DFT results

Crystal & Symmetry & Case & Theory & Remark & Result \\
\hline
Al5Ag5Ca2 & Pmmm & - & DFT (r2SCAN) & - & perceptual lightness L* 80; a* -1; CIE 1976 b* coordinate -1; C* value in CIELAB color space 2 \\
HgCdC4N4Se3S & P1 & - & DFT (r2SCAN) & - & electron effective mass 1.23 m0 \\
Au2LaBaSb2 & P63/mmc & - & r²SCAN+rVV10 & - & bare Drude plasma energy 1.92 eV; minimum Drude plasma frequency over polarization directions 1.41 eV; lowest plasmon energy 11.70 eV; solar absorptance at zero transmittance 58 %; VLT (10 nm film) 32 %; spectral extent of optical hyperbolicity 0.00 eV \\
CdSrK2P2 & Pmc21 & - & DFT (r2SCAN) & - & net magnetic moment μ 0.00 μB per atom \\
Pd2La2O5 & P42/m & evaluated at temperature T = 600 K & DFT (r2SCAN) & - & lattice thermal conductivity 4.1 W/(m·K); lattice contribution to thermal conductivity in the isotopically pure limit 4.2 W/(m·K); phonon thermal conductivity for a grain size of 100 nm 3.0 W/(m·K); lattice thermal diffusivity (D_lat) 1.5 mm²/s; CV 2.79 MJ/(m³ K); specific-heat-weighted anharmonic phonon linewidth in percent of frequency 2.4 \\
Mo3S2Se4 & Cm & +2.25% equibiaxial strain in (001) & PET-OMat-S+D3(BJ) (machine-learned potential) & - & mean atomic volume 19.6 Å3/atom \\
Ga5N4As & I-4m2 & keeping the Al5N4As lattice & hybrid DFT (HSE06) & - & calculated VBM–CBM gap 0.00 eV \\
CsSbF4 & C2 & - & DFT (LDA) & doubtful: it relaxed to a cell whose proportions differ from the given one's by over 8% & hole eff. mass (directional harmonic avg.) 4.828 m0 \\
ScHf3N4 & Pm-3m & - & DFT (r2SCAN) & - & mean atomic volume 11.5 Å3/atom \\
Cr3KSe3 & P63/m & evaluated at temperature T = 600 K & DFT (r2SCAN) & - & phonon thermal conductivity in the a direction inside one 100 nm grain 0.25 W/(m·K); b-axis κph within one 100 nm crystallite 0.25 W/(m·K); κL ∥ c (within one 100 nm grain) 2.2 W/(m·K) \\
Cs2CuVSe4 & Fddd & - & r²SCAN+rVV10 shifted to the HSE06 gap & - & calculated onset–gap separation (E_onset − E_gap) 0.38 eV; optical absorption edge at 10 μm⁻¹ (direct transitions only) 2.50 eV; absorption coefficient at 589 nm from direct transitions 0.00 per μm; η_max of an ideal 0.5 μm thick solar cell (direct transitions only) 12.6 % \\
Ga3InPt & P21/m & - & DFT (r2SCAN) & - & electric field gradient Vzz at In 12.4 ×10²¹ V/m²; asymmetry parameter η of the In EFG tensor 0.74; magnitude of CQ(In) 231 MHz; highest In NQR frequency 36.7 MHz \\
Ga4AuPd2 & C2/m & - & DFT (r2SCAN) & - & nearest-neighbour Pd–Ga distance 2.53 Å; nearest-neighbour Au–Ga distance 2.67 Å \\
NiLiAsO4 & Imma & - & r²SCAN+U shifted to the HSE06 gap & - & optical absorption edge at 1 μm⁻¹ (direct transitions only) 5.18 eV; calculated onset–gap separation (E_onset − E_gap) 0.58 eV; optical absorption edge at 10 μm⁻¹ (direct transitions only) 5.40 eV; absorption coefficient at 589 nm from direct transitions 0.00 per μm; η_max of an ideal 0.5 μm thick solar cell (direct transitions only) 0.0 % \\
Ga3InAs4 & P-43m & - & r²SCAN+rVV10 & - & heat capacity per unit mass at 300 K 0.301 J/g·K \\
RhCdTlCl6 & P312 & - & PET-MAD-S 1.6 (machine-learned potential) & - & lowest zone-centre optic mode frequency (negative when imaginary) 24.85 cm⁻¹ \\